When DySe (Fm-3m) is calculated with r²SCAN with the coupling to phonons, the γ (r2SCAN, with SOC correction if any) is 4.26 mJ/(mol K²).
When FeRhNbO6 (P42nm) is calculated with HSE06, the calculated band gap is 1.4 eV.
We ran r²SCAN on RhIr3Si2 (Pmc21) and found that its formation energy from the elements is -0.6 eV atom⁻¹.
When NbIrCuPt (Pmmm) is calculated with PBEsol, the Poisson's ratio (Hill) is 0.370, the polycrystalline longitudinal sound velocity is 4.811 km/s, the vt (polycrystal) is 2.188 km/s and the Debye temperature from elastic constants is 301.6 K.
When MoBr6 (R-3) is calculated with rVV10, the lowest ω_opt(Γ) (< 0 if imaginary) is 49.72 cm-1.
When ZnNpO4 (Cmmm) is calculated with r²SCAN+U, the EFG Vzz (Zn) is -8.12 ×10²¹ V/m², the EFG asymmetry parameter η at the Zn site is 0.32, the magnitude of the Zn quadrupole coupling constant is 24.0 MHz and the position of the highest-frequency peak in the zinc NQR spectrum is 7.05 MHz.
When ordered CsBr0.25Cl0.75 (Pm-3m) is calculated with r²SCAN+rVV10, the first-neighbor distance r(Cs–Br) is 3.50 angstrom and the first-neighbor distance r(Cs–Cl) is 3.50 angstrom.
When RbCu2BrCl2 (P21/m) is calculated with r²SCAN+rVV10, the conduction-band density-of-states effective mass is 0.46 m₀, the conduction band effective density of states Nc at 300 K is 7.7e+18 cm^-3, the energy distance from the lowest conduction band to the next is 1.93 eV, the valence-band hole effective mass is 11 m₀, the valence band DOS mass is 12 m₀ and the valence-band effective DOS at 300 K is 9.8e+20 cm^-3.
Measurements on Rh2O3 (Pbca) find a band gap of 1.2 eV (III). We ran HSE06 on beta-Rh2O3 and found that its calculated lowest direct bandgap is 2.41 eV and its calculated band gap with SOC is 2.40 eV.
We ran HSE06 with spin–orbit coupling on CuScS2 (P3m1) and found that its intrinsic Seebeck coefficient along the a axis at 900 K is -192 uV/K and its Seebeck coefficient along c at zero doping and T = 900 K is 632 uV/K.
When Mg2CuGaSe4 (I-42m) is calculated with r²SCAN, the calculated largest gap near EF is 1.431 eV and the calculated energy gap between occupied and unoccupied states is 1.431 eV.
When Tl2Ag2TiSe4 (C222) is calculated with r²SCAN+rVV10, the first-neighbor distance r(Ti–Se) is 2.43 angstrom, the first-neighbor distance r(Ag–Se) is 2.62 angstrom and the first-neighbor distance r(Tl–Se) is 3.36 angstrom.
When Rb3CoO4 (Imm2) is calculated with r²SCAN+U, the average volume per atom is 20 Å³ per atom.
When NaLiSn2Se4 (Fmm2) is calculated with HSE06, the calculated band gap with SOC is 0.00 eV.
When Ag2Au3Sn (C2) is calculated with TPSS, the reflectivity at 589 nm is 73.77 %, the n(589 nm) is 1.563, the extinction coefficient k at 589 nm is 4.155, the n(193 nm) is 1.325 and the extinction coefficient k at 193 nm is 1.636.
When RbCrP2Se3S4 (C2) is calculated with r²SCAN+rVV10, the 4p-projected electron count per Rb site in the occupied bands is 6.0, the barycentre of the filled part of the Rb 4p band referenced to the valence band edge Ev is -10.33 eV, the 3d-projected electron count per Cr site in the occupied bands is 4.7, the barycentre of the filled part of the Cr 3d band referenced to the valence band edge Ev is -1.80 eV, the 3p-projected electron count per P site in the occupied bands is 2.9 and the 4p-projected electron count per Se site in the occupied bands is 4.4.